DFT results

formula	symmetry	case	theory	electronic density of states near the Fermi level (within about 0.2 eV) [states/eV per atom]	E_strained − E_unstrained [meV/atom]	average in-plane stress (σ_xx + σ_yy)/2 (tensile > 0) [GPa]
VP₄ (vanadium tetraphosphide)	C2/c	-0.8% (100) biaxial strain	r2SCAN meta-GGA	0.441	1.495	-1.987